Calculated properties

Q: What does r²SCAN give for La2Pt2Zn3 [C2/m]?
A: The energy above hull is 45 meV/atom, the cohesive energy is 4.20 eV/atom, the states at Fermi level is 0.45 per eV per atom, the unenhanced Sommerfeld coefficient is 7.35 mJ/(mol K²), the density is 9.86 g/cm³ and the formation energy with spin-orbit coupling is -0.804 eV/atom.

Q: What does r²SCAN give for Co5B2P [I4/mcm]?
A: The energy above hull is 62 meV/atom, the cohesive energy is 5.18 eV/atom, the states at Fermi level is 0.47 per eV per atom, the unenhanced Sommerfeld coefficient is 8.80 mJ/(mol K²) and the density is 7.89 g/cm³.

Q: What does r²SCAN give for Mg15 Sn1 [P-6m2]?
A: The energy above hull is 29 meV/atom, the cohesive energy is 1.83 eV/atom, the states at Fermi level is 0.40 per eV per atom, the unenhanced Sommerfeld coefficient is 15.2 mJ/(mol K²), the density is 2.22 g/cm³ and the formation energy with spin-orbit coupling is -0.020 eV/atom.

Task: estimate the r²SCAN result for Am1 Cu3 S3 [P-31m].
Answer: energy above hull 0.0 meV/atom, cohesive energy 4.15 eV/atom, states at Fermi level 0.51 per eV per atom, unenhanced Sommerfeld coefficient 8.47 mJ/(mol K²), density 6.97 g/cm³ and formation energy with spin-orbit coupling -0.901 eV/atom

Task: estimate the r²SCAN result for Ba3 In7 Sn4 [C2/m].
Answer: energy above hull 56 meV/atom, cohesive energy 3.02 eV/atom, states at Fermi level 0.37 per eV per atom, unenhanced Sommerfeld coefficient 12.2 mJ/(mol K²), density 6.44 g/cm³ and formation energy with spin-orbit coupling -0.453 eV/atom

Task: estimate the r2SCAN+rVV10 result for Sb3 Te1 [Cmcm].
Answer: energy above hull 93 meV/atom, cohesive energy 2.68 eV/atom, states at Fermi level 0.48 per eV per atom, unenhanced Sommerfeld coefficient 4.48 mJ/(mol K²), density 6.68 g/cm³ and formation energy with spin-orbit coupling 0.036 eV/atom

Q: What does r²SCAN give for Au2 La2 Sc1 [P4/mbm]?
A: The energy above hull is 89 meV/atom, the cohesive energy is 4.43 eV/atom, the states at Fermi level is 1.12 per eV per atom, the unenhanced Sommerfeld coefficient is 13.15 mJ/(mol K²), the density is 8.82 g/cm³ and the formation energy with spin-orbit coupling is -0.713 eV/atom.

Q: What does r2SCAN+rVV10 give for AuInSb [P3m1]?
A: The energy above hull is 104 meV/atom, the cohesive energy is 3.16 eV/atom, the states at Fermi level is 0.50 per eV per atom, the unenhanced Sommerfeld coefficient is 3.54 mJ/(mol K²), the density is 9.90 g/cm³ and the formation energy with spin-orbit coupling is -0.085 eV/atom.

Task: estimate the r²SCAN result for Ni2 Pr7 Si5 [Pnma].
Answer: energy above hull 0.0 meV/atom, states at Fermi level 0.65 per eV per atom, unenhanced Sommerfeld coefficient 21.3 mJ/(mol K²), density 6.00 g/cm³ and net moment without 4f moments 1.24 μB per formula unit

Q: What does r²SCAN give for MoRu4Ga3 [I4/mmm]?
A: The energy above hull is 0.0 meV/atom, the cohesive energy is 5.25 eV/atom, the states at Fermi level is 0.27 per eV per atom, the unenhanced Sommerfeld coefficient is 5.04 mJ/(mol K²) and the density is 10.68 g/cm³.

Task: estimate the r²SCAN result for Au13Si2 [P-1].
Answer: energy above hull 62 meV/atom, cohesive energy 3.54 eV/atom, states at Fermi level 0.33 per eV per atom, unenhanced Sommerfeld coefficient 11.9 mJ/(mol K²), density 16.02 g/cm³ and formation energy with spin-orbit coupling 0.047 eV/atom

Task: estimate the r²SCAN result for Co1 Mg1 Si1 [Pnma].
Answer: energy above hull 11 meV/atom, cohesive energy 4.01 eV/atom, states at Fermi level 0.53 per eV per atom, unenhanced Sommerfeld coefficient 3.75 mJ/(mol K²) and density 4.50 g/cm³

Q: What does r²SCAN give for Ga3 Ge1 Sr4 [Pmm2]?
A: The energy above hull is 39 meV/atom, the cohesive energy is 3.00 eV/atom, the states at Fermi level is 0.70 per eV per atom, the unenhanced Sommerfeld coefficient is 13.12 mJ/(mol K²) and the density is 4.29 g/cm³.

Task: estimate the r²SCAN result for SrNiAs [P-6m2].
Answer: energy above hull 11 meV/atom, cohesive energy 3.98 eV/atom, states at Fermi level 0.62 per eV per atom, unenhanced Sommerfeld coefficient 4.35 mJ/(mol K²) and density 5.69 g/cm³

Q: What does r²SCAN give for Cu2 Ga4 Ti3 [C2/m]?
A: The energy above hull is 7 meV/atom, the cohesive energy is 4.10 eV/atom, the states at Fermi level is 0.46 per eV per atom, the unenhanced Sommerfeld coefficient is 9.63 mJ/(mol K²) and the density is 6.92 g/cm³.

Q: What does r²SCAN give for Ga3 Mg4 [P-3]?
A: The energy above hull is 39 meV/atom, the cohesive energy is 2.32 eV/atom, the states at Fermi level is 0.28 per eV per atom, the unenhanced Sommerfeld coefficient is 4.62 mJ/(mol K²) and the density is 3.73 g/cm³.

Task: estimate the r2SCAN+rVV10 result for CuGaTeSe [R3m].
Answer: energy above hull 114 meV/atom, cohesive energy 3.42 eV/atom, states at Fermi level 0.24 per eV per atom, unenhanced Sommerfeld coefficient 2.28 mJ/(mol K²), density 5.73 g/cm³ and formation energy with spin-orbit coupling -0.323 eV/atom

Task: estimate the r²SCAN result for Ag1 Ba1 Mg2 [R3m].
Answer: energy above hull 66 meV/atom, cohesive energy 2.21 eV/atom, states at Fermi level 0.58 per eV per atom, unenhanced Sommerfeld coefficient 5.48 mJ/(mol K²) and density 3.87 g/cm³

Task: estimate the r2SCAN+rVV10 result for La2 P3 Y1 [P-3m1].
Answer: energy above hull 15 meV/atom, cohesive energy 5.73 eV/atom, states at Fermi level 0.04 per eV per atom, unenhanced Sommerfeld coefficient 0.60 mJ/(mol K²) and density 4.90 g/cm³

Q: What does r²SCAN give for CaMg2Ga6 [Immm]?
A: The energy above hull is 28 meV/atom, the cohesive energy is 2.79 eV/atom, the states at Fermi level is 0.26 per eV per atom, the unenhanced Sommerfeld coefficient is 5.40 mJ/(mol K²) and the density is 4.66 g/cm³.

Task: estimate the r²SCAN result for Cu5 Si1 [P4/mmm].
Answer: energy above hull 128 meV/atom, cohesive energy 3.96 eV/atom, states at Fermi level 0.27 per eV per atom, unenhanced Sommerfeld coefficient 3.78 mJ/(mol K²) and density 8.18 g/cm³
As measured, Cu5 Si1 (cubic, P4332) has a density of 7.9 g/cm³.

Q: What does r2SCAN+U give for Bi5 Cu2 O12 [C2/m]?
A: The energy above hull is 107 meV/atom, the states at Fermi level is 0.22 per eV per atom, the unenhanced Sommerfeld coefficient is 9.7 mJ/(mol K²), the density is 8.90 g/cm³ and the formation energy with spin-orbit coupling is -0.882 eV/atom.

Task: estimate the r2SCAN+rVV10 result for Ta1 Te2 [C2/m].
Answer: energy above hull 35 meV/atom, cohesive energy 4.84 eV/atom, states at Fermi level 0.019 per eV per atom, unenhanced Sommerfeld coefficient 0.15 mJ/(mol K²), density 8.76 g/cm³ and formation energy with spin-orbit coupling -0.388 eV/atom
Experiment gives Ta1 Te2 (phase not stated) a density of 9.4 g/cm³ (monoclinic).

Q: What does r²SCAN give for Rh3Te2 [Cmcm]?
A: The energy above hull is 36 meV/atom, the cohesive energy is 4.45 eV/atom, the states at Fermi level is 0.62 per eV per atom, the unenhanced Sommerfeld coefficient is 7.35 mJ/(mol K²), the density is 10.39 g/cm³ and the formation energy with spin-orbit coupling is -0.266 eV/atom.